DFT results

Calculations on Sr3Ca5As4 in C2 with SOGGA yield a softest optical mode frequency at q = 0 (negative if unstable) of 30.42 1/cm.